Simulation summary

With PBEsol+DMFT, we obtain for intermetallic TaCo6Ti5 (Cmmm, #65) a Sommerfeld parameter γ of 74.09 mJ/(mol K²).
With PBEsol+DMFT, we obtain for intermetallic Co5CuAl4 (P4/mmm, #123) (at a pressure of 2.5 GPa) a Sommerfeld parameter γ of 20.07 mJ/(mol K²).